DFT results

[r²SCAN+SOC] trigonal HgGeSe in No. 156, negative charge carriers (e⁻) (remark: The undoped crystal's own electrons and holes change the coefficient by 10 μV/K or more up to 10¹⁹ per cm³ at 300 K, up to 10¹⁹ at 600 K and up to 10²⁰ at 900 K, and the second set's often at heavier doping and lower temperature too. Those values hang on the gap, and on giving electrons and holes the same relaxation time. r2SCAN usually makes a gap too narrow. HSE06 gives these bands a gap of 0.20 eV): thermoelectric power (TEP) at 600 K with doping of 1e+18 per cubic centimetre = -49 uV/K, thermoelectric power (TEP) at 600 K with doping of 1e+19 per cubic centimetre = -103 uV/K, thermoelectric power (TEP) at 600 K with doping of 1e+20 per cubic centimetre = -150 uV/K, thermoelectric power (TEP) at 600 K with doping of 1e+21 per cubic centimetre = -60 uV/K